DFT results

| Crystal | Symmetry | Method | Magnetisation μ_0M [T] | Spin polarisation P(E_F) [%] |
|---|---|---|---|---|
| Sr2NiZn2As3 | P63/mmc | DFT (r2SCAN) | 0.018 | -59 |